* Ta<sub>4</sub>Os<sub>4</sub>Ir<sub>4</sub>Zn<sub>3</sub>Al (P-43m): r2SCAN meta-GGA volume of the conventional unit cell 237.6 Å³, number of atoms in the cell 16
* ordered MgSe<sub>0.5</sub>Te<sub>0.5</sub> (R-3m): r2SCAN meta-GGA volume of the conventional unit cell (hexagonal axes) 279.3 Å³, number of atoms in the cell 12